Calculated properties

r2SCAN gives Sr4IrO6 (R-3c) an electron mass (in the ab plane) of 4.1 m_e and an electron mass (along c) of 10 m_e.

r2SCAN+rVV10 gives CsKMgBr4 (P21/m) an electron mass (at 18° from c) of 0.36 m_e, an electron mass (at 18° from the normal to the bc plane) of 0.37 m_e and an electron mass (along b) of 0.38 m_e.

RPA@r2SCAN predicts that ZnPdP (F-43m) has an energy of formation of -0.19 eV/atom.

r2SCAN+SOC gives electrons in BiSbTe (Pnma) (remark: The undoped crystal's own electrons and holes change the coefficient by 10 μV/K or more up to 10²⁰ per cm³ at 300 K, up to 10²⁰ at 600 K and up to 10²⁰ at 900 K, and the second set's often at heavier doping and lower temperature too. Those values hang on the overlap, and on giving electrons and holes the same relaxation time. r2SCAN can close a real gap. HSE06 gives these bands no gap) a Seebeck coefficient at 300 K (doping 1e+18 per cm³) of -6 μV/K, a Seebeck coefficient at 300 K (doping 1e+19 per cm³) of -11 μV/K, a Seebeck coefficient at 300 K (doping 1e+20 per cm³) of -45 μV/K and a Seebeck coefficient at 300 K (doping 1e+21 per cm³) of -37 μV/K.